Simulation summary

Task: estimate the hybrid DFT (HSE06) result for CdBrCl (R3m).
Answer: calculated direct gap Eg^dir 4.25 eV, calculated Eg (with SOC) 4.03 eV and calculated Eg^dir (with SOC) 4.07 eV

Q: What does DD-RSH-CAM give for Cr on Li's site in ferroelectric LiNbO3 (R3c) (remark: further charges may be stable)?
A: The no-phonon line energy for electron trapping by the defect in charge state +3 is 4.60 eV, the average phonon energy ⟨ħω⟩ for electron trapping at a defect of charge +3 is 85 meV and the peak emission energy Eem for electron capture at charge +3 (if radiative) is 3.49 eV.

Q: What does DFT (r2SCAN) give for Y2MnCoSi2 (P-4m2)?
A: The minimum cobalt–silicon bond distance d_min is 2.44 Å, the minimum manganese–silicon bond distance d_min is 2.44 Å and the minimum yttrium–silicon bond distance d_min is 2.95 Å.

Task: estimate the r2SCAN+rVV10 result for a Ga dopant on a Sn site (site 1 of 2) in MoPd12Sn3 (P4/mmm) (sublattice concentration 1/6).
Answer: DOS near EF (about ±0.4 eV) 0.393 states/eV per atom, spin polarization near the Fermi level 26.11 %, net spin magnetisation per cell 2.276 μ_B and maximum local spin moment 1.026 μ_B